Simulation summary

| crystal | symmetry | theory | remark | ΔE relative to the Pm ordered structure (44% unlike pairs) [meV atom⁻¹] |
|---|---|---|---|---|
| In3PAs2 | Cm | MS0 | doubtful: it includes the strain energy of another functional's geometry | 1.384 |